First-principles data

Formula	Space group	Case	Theory	Remark	Result
MgCdS2	No. 160	-	r2SCANh	-	net spin moment 0.00 Bohr magnetons per atom
α-FeP4	-	-	r²SCAN	-	high-frequency edge of the phonon DOS 529 1/cm; first moment of the normalized phonon density of states 340 1/cm; first-moment Debye temperature 652 K; largest gap in the phonon spectrum 8 1/cm; vibrational energy at 0 K 63.2 meV per atom; specific heat at constant volume at 298 K 0.551 J g⁻¹ K⁻¹
SrRhGe3	No. 107	-	r²SCAN	-	Rh 4d orbital occupancy per atom 8.5; mean energy of the filled rhodium 4d states measured from the Fermi level -2.79 eV; Ge 4s orbital occupancy per atom 1.5; mean energy of the filled germanium 4s states measured from the Fermi level -8.33 eV; Ge 4p orbital occupancy per atom 2.8; mean energy of the filled germanium 4p states measured from the Fermi level -3.12 eV
La2IrCu	No. 11	-	r²SCAN	-	ε2 at 0.5 eV excluding the intraband (Drude) term 65; ε2 at 0.75 eV excluding the intraband (Drude) term 32; ε2 at 1 eV excluding the intraband (Drude) term 20; ε2 at 1.25 eV excluding the intraband (Drude) term 18; ε2 at 1.5 eV excluding the intraband (Drude) term 18; ε2 at 2 eV excluding the intraband (Drude) term 16
TaNO	C2/m	-	HSE06	doubtful: it includes the strain energy of another functional's geometry	ΔE relative to P21/c 29.07 meV per atom
TaNb2WS8	Pmm2	P substituting for S (next to 1 Nb and 2 Ta), 1 in 16	rVV10	-	ΔE_sub 2.10 eV
SrO2 (201)	No. 62	O termination above Sr	r²SCAN	-	isotropic surface stress f (tensile positive) 1.3 N/m
LiZnSbO4	No. 82	-	r²SCAN	doubtful: two programs disagree under PBEsol	direction-averaged lattice contribution to the thermal conductivity at 300 K 7.651 W/mK; in-plane (⊥ c) lattice thermal conductivity at 300 K 5.381 W/mK; κph ∥ c at 300 K 12.19 W/mK; direction-averaged lattice contribution to the thermal conductivity at 300 K with every element isotopically pure 7.722 W/mK
Ca6HfO8	No. 225	native Ca interstitial (Ca_i), in the growth that favours it most	r2SCAN with HSE06 band edges	further charges may be stable	ΔHf (EF = E_VBM + Eg/2) -2.37 eV
Cu2BeSiS4	No. 121	negative charge carriers (e⁻)	r2SCAN + SOC	-	maximum PF/τ at 300 K with a Seebeck coefficient of at least 100 μV/K in magnitude 14 ×10¹⁰ W/(m K² s)
Ni4CuAl	No. 2	-	r²SCAN	-	3d-projected local density of states at the Fermi level per eV per nickel atom 0.98; 3d-projected local density of states at the Fermi level per eV per copper atom 0.15; 3p-projected local density of states at the Fermi level per eV per aluminum atom 0.22
Y3SbO7 (011)	No. 63	-	HSE06, as a correction to r2SCAN	-	HSE06 depth of the valence band maximum below the vacuum level 7.14 eV; surface electron affinity (EA) from the HSE06 hybrid functional 2.28 eV